DFT results

phonons alone in r²SCAN, at 300 K gives Ni3Ge4 (C2/m) a mean free path of electrons at 300 K in r2SCAN, with any correction for spin-orbit coupling of 6.3 nm and a phonon-limited resistivity at 300 K in r2SCAN, with any correction for spin-orbit coupling of 22.86 μΩ cm.

the Boltzmann equation for a metal (on r²SCAN's electron-phonon coupling, with PBEsol's spin-orbit correction) predicts that Ac3Cu2Ge4 (C2/m) has a mean free path of electrons at 300 K in r2SCAN, with any correction for spin-orbit coupling of 4.7 nm, a phonon-limited resistivity at 300 K in r2SCAN, with any correction for spin-orbit coupling of 70.71 μΩ cm, a resistivity at 300 K of a square wire 8 nm wide in r2SCAN, with any correction for spin-orbit coupling of 67.7 μΩ cm, a Drude lifetime of the electrons at 300 K of 10.1 fs, a ratio of the highest to the lowest resistivity by direction in r2SCAN, with any correction for spin-orbit coupling of 4.84 and a phonon-limited resistivity at 300 K along the best direction in r2SCAN, with any correction for spin-orbit coupling of 47.35 μΩ cm.

the Boltzmann equation for a metal (on r²SCAN's electron-phonon coupling, with PBEsol's spin-orbit correction) gives HfZrN2 (P4/mmm) a mean free path of electrons at 300 K in r2SCAN, with any correction for spin-orbit coupling of 4.6 nm, a phonon-limited resistivity at 300 K of 15.20 μΩ cm, a resistivity at 300 K of a square wire 8 nm wide in r2SCAN, with any correction for spin-orbit coupling of 21.5 μΩ cm, a Drude lifetime of the electrons at 300 K in r2SCAN, with any correction for spin-orbit coupling of 4.0 fs, a ratio of the highest to the lowest resistivity by direction in r2SCAN, with any correction for spin-orbit coupling of 1.00 and a phonon-limited resistivity at 300 K along the best direction in r2SCAN, with any correction for spin-orbit coupling of 15.16 μΩ cm.

phonons alone in r²SCAN, at 300 K predicts that Sr3Ga4Ge4 (C2/m) has a mean free path of electrons at 300 K in r2SCAN, with any correction for spin-orbit coupling of 7.0 nm and a phonon-limited resistivity at 300 K of 55.30 μΩ cm.